## Rb5O2Cl [I4/mcm]
r2SCAN+rVV10 results
average partial charge on rubidium by Bader partitioning: 0.77 e
average partial charge on oxygen by Bader partitioning: -1.49 e
average partial charge on chlorine by Bader partitioning: -0.86 e

## V3Nb2Ge [P63/mmc]
r²SCAN results
average partial charge on niobium by Bader partitioning: 0.50 e
average partial charge on vanadium by Bader partitioning: 0.10 e
average partial charge on germanium by Bader partitioning: -1.31 e

## Ru4Nb3Sc [Pmmm]
r²SCAN results
average partial charge on scandium by Bader partitioning: 1.53 e
average partial charge on niobium by Bader partitioning: 1.14 e
average partial charge on ruthenium by Bader partitioning: -1.24 e

## AcSbO2Se [Cmcm]
r²SCAN results
average partial charge on actinium by Bader partitioning: 2.18 e
average partial charge on antimony by Bader partitioning: 1.83 e
average partial charge on oxygen by Bader partitioning: -1.35 e
average partial charge on selenium by Bader partitioning: -1.30 e

## IrIn8O8 [Fm-3m]
r²SCAN results
average partial charge on indium by Bader partitioning: 1.47 e
average partial charge on iridium by Bader partitioning: -1.41 e
average partial charge on oxygen by Bader partitioning: -1.29 e

## ThGeN [P21/m]
r²SCAN results
average partial charge on thorium by Bader partitioning: 2.32 e
average partial charge on germanium by Bader partitioning: -0.61 e
average partial charge on nitrogen by Bader partitioning: -1.71 e

## AgInGa6 [Pmm2]
r²SCAN results
average partial charge on silver by Bader partitioning: -0.18 e
average partial charge on indium by Bader partitioning: 0.20 e
average partial charge on gallium by Bader partitioning: 0.00 e

## Mg5Rh4Au [P4/mmm]
r²SCAN results
average partial charge on magnesium by Bader partitioning: 1.59 e
average partial charge on rhodium by Bader partitioning: -1.63 e
average partial charge on gold by Bader partitioning: -1.42 e

## VTl2NaBr6 [R-3]
r2SCAN+U+rVV10 results
average partial charge on sodium by Bader partitioning: 0.87 e
average partial charge on thallium by Bader partitioning: 0.73 e
average partial charge on vanadium by Bader partitioning: 1.65 e
average partial charge on bromine by Bader partitioning: -0.66 e

## RhRuHf2 [Pmma]
r²SCAN results
average partial charge on hafnium by Bader partitioning: 1.58 e
average partial charge on ruthenium by Bader partitioning: -1.59 e
average partial charge on rhodium by Bader partitioning: -1.58 e

## Rh3SeI7 [P3m1]
r2SCAN+rVV10 results
average partial charge on rhodium by Bader partitioning: 0.30 e
average partial charge on selenium by Bader partitioning: -0.12 e
average partial charge on iodine by Bader partitioning: -0.11 e

## MnIn2Cl4 [Pbam]
r2SCAN+U+rVV10 results
average partial charge on manganese by Bader partitioning: 1.45 e
average partial charge on indium by Bader partitioning: 0.77 e
average partial charge on chlorine by Bader partitioning: -0.75 e

## Rb3HTe [Pm-3m]
r2SCAN+rVV10 results
average partial charge on rubidium by Bader partitioning: 0.76 e
average partial charge on hydrogen by Bader partitioning: -0.75 e
average partial charge on tellurium by Bader partitioning: -1.52 e

## Fe4ThP2 [Pnnm]
r²SCAN results
average partial charge on thorium by Bader partitioning: 1.76 e
average partial charge on iron by Bader partitioning: 0.19 e
average partial charge on phosphorus by Bader partitioning: -1.25 e

## V2NiRh9 [P4/mmm]
r²SCAN results
average partial charge on vanadium by Bader partitioning: 1.30 e
average partial charge on nickel by Bader partitioning: 0.23 e
average partial charge on rhodium by Bader partitioning: -0.31 e

## Sn3In3Sr2 [Pmmm]
r²SCAN results
average partial charge on strontium by Bader partitioning: 1.27 e
average partial charge on indium by Bader partitioning: -0.25 e
average partial charge on tin by Bader partitioning: -0.60 e

## Sr3LaSi8 [P-4m2]
r²SCAN results
average partial charge on strontium by Bader partitioning: 1.34 e
average partial charge on lanthanum by Bader partitioning: 1.46 e
average partial charge on silicon by Bader partitioning: -0.68 e

## PbK2Te3O12 [R-3m]
r²SCAN results
average partial charge on potassium by Bader partitioning: 0.92 e
average partial charge on lead by Bader partitioning: 2.24 e
average partial charge on tellurium by Bader partitioning: 3.51 e
average partial charge on oxygen by Bader partitioning: -1.22 e

## La4PSe3 [I4/mmm]
r2SCAN+rVV10 results
average partial charge on lanthanum by Bader partitioning: 1.59 e
average partial charge on phosphorus by Bader partitioning: -1.89 e
average partial charge on selenium by Bader partitioning: -1.48 e

## ZnIr3Ca3 [Cmcm]
r²SCAN results
average partial charge on calcium by Bader partitioning: 1.36 e
average partial charge on iridium by Bader partitioning: -1.39 e
average partial charge on zinc by Bader partitioning: 0.10 e

## Ni2Y2Ge [C2/c]
r²SCAN results
average partial charge on yttrium by Bader partitioning: 1.55 e
average partial charge on nickel by Bader partitioning: -1.02 e
average partial charge on germanium by Bader partitioning: -1.07 e

## Al5Ir6Sc [Immm]
r²SCAN results
average partial charge on scandium by Bader partitioning: 1.59 e
average partial charge on iridium by Bader partitioning: -2.13 e
average partial charge on aluminum by Bader partitioning: 2.24 e

## AuCeBaSe3 [Cmcm]
r2SCAN+rVV10 results
average partial charge on barium by Bader partitioning: 1.46 e
average partial charge on cerium by Bader partitioning: 1.79 e
average partial charge on gold by Bader partitioning: -0.23 e
average partial charge on selenium by Bader partitioning: -1.01 e

## CoYSi2 [P21/m]
r²SCAN results
average partial charge on yttrium by Bader partitioning: 1.66 e
average partial charge on cobalt by Bader partitioning: -0.84 e
average partial charge on silicon by Bader partitioning: -0.41 e

## Tl6SeI4 [P4/mnc]
r2SCAN+rVV10 results
average partial charge on thallium by Bader partitioning: 0.54 e
average partial charge on selenium by Bader partitioning: -0.90 e
average partial charge on iodine by Bader partitioning: -0.58 e

## RbVO2(SO4)·3H2O [P21]
r²SCAN results
average partial charge on rubidium by Bader partitioning: 0.91 e
average partial charge on vanadium by Bader partitioning: 2.30 e
average partial charge on hydrogen by Bader partitioning: 0.63 e
average partial charge on sulfur by Bader partitioning: 4.08 e
average partial charge on oxygen by Bader partitioning: -1.23 e

## Ga12Pd6Sr [R-3m]
r²SCAN results
average partial charge on strontium by Bader partitioning: 1.41 e
average partial charge on palladium by Bader partitioning: -0.75 e
average partial charge on gallium by Bader partitioning: 0.26 e

## C8H14O2N2 [P-1]
r2SCAN+rVV10 results
average partial charge on carbon by Bader partitioning: 0.47 e
average partial charge on hydrogen by Bader partitioning: 0.10 e
average partial charge on oxygen by Bader partitioning: -1.26 e
average partial charge on nitrogen by Bader partitioning: -1.33 e

## pyrite-type SnO2 [Pa-3]
r²SCAN results
average partial charge on tin by Bader partitioning: 2.60 e
average partial charge on oxygen by Bader partitioning: -1.30 e

## ScBiO4 [Cmmm]
r²SCAN results
average partial charge on bismuth by Bader partitioning: 2.65 e
average partial charge on scandium by Bader partitioning: 2.16 e
average partial charge on oxygen by Bader partitioning: -1.20 e

## Pt5CaSb [R-3]
r²SCAN results
average partial charge on calcium by Bader partitioning: 1.47 e
average partial charge on platinum by Bader partitioning: -0.47 e
average partial charge on antimony by Bader partitioning: 0.88 e

## Li2Mg3Ir2Al [P-4m2]
r²SCAN results
average partial charge on lithium by Bader partitioning: 0.84 e
average partial charge on magnesium by Bader partitioning: 1.51 e
average partial charge on iridium by Bader partitioning: -3.87 e
average partial charge on aluminum by Bader partitioning: 1.52 e